- rhombohedral MnCaTe$_2$ in R$\bar{3}$m: DFT-r2SCAN net moment m per formula unit 0.00 μB